With HSE, we obtain for RuCo2Ni2Al5 [Cm] a magnetic moment of 0.24 Bohr magnetons per atom.

Calculations on NiCN2 [R-3m, rhombohedral] (-4.5% (0001) biaxial strain, out-of-plane dimension fixed) with GAM yield a magnetic moment of 0.00 Bohr magnetons per atom.

Calculations on YbPb2SbO6 [C2/m, monoclinic] with r²SCAN yield a magnetic moment of 0.10 Bohr magnetons per atom.

With MVS, we obtain for IrZnF6 [P-31c, trigonal] a magnetic moment of 0.12 Bohr magnetons per atom.

With r²SCAN, we obtain for NaAuUS3 [Cmcm] a magnetic moment of 0.00 Bohr magnetons per atom.

Calculations on Co3Zr2Sc2 [I213, cubic] with r²SCAN yield a magnetic moment of 0.00 Bohr magnetons per atom.

Calculations on Co2BiBP2O10 [P21/m, monoclinic] with r²SCAN+U yield a magnetic moment of 0.00 Bohr magnetons per atom.

Calculations on Cs2RbPuO5 [Immm] with r²SCAN+U yield a magnetic moment of 0.00 Bohr magnetons per atom.

Calculations on La2Al9 [Cmcm] with r²SCAN yield a magnetic moment of 0.00 Bohr magnetons per atom.

Calculations on Ni3PtFeMn [P4mm, tetragonal] with GGA-PBEsol yield a magnetic moment of 1.34 Bohr magnetons per atom.

Calculations on Zr2CrSrN4 [Cmcm, orthorhombic] with r²SCAN yield a magnetic moment of 0.00 Bohr magnetons per atom.

With r²SCAN, we obtain for YLiSiO4 [P21/c, monoclinic] a magnetic moment of 0.00 Bohr magnetons per atom.